DFT results

According to Boltzmann equation in PET-MAD, on a structure that the potential relaxed and DFT didn't, Ag2CdGeTe4 (I-42m) (temperature: 300) has an average phonon linewidth as a percentage of frequency at 300 K from a BTE calculation with a machine learning potential (MLP) of 4.47 %, a coherence fraction κC/κL at 300 K (MLIP, BTE) of 6.60 %, a 4ph share of the total scattering rate of heat-carrying phonons at 300 K (phonon BTE with an ML potential) of 21.8 % and a phonon mean-free-path at a normalised accumulated thermal conductivity of 0.5 at 300 K (Peierls–Boltzmann equation, ML interatomic potential) of 64.9 nm.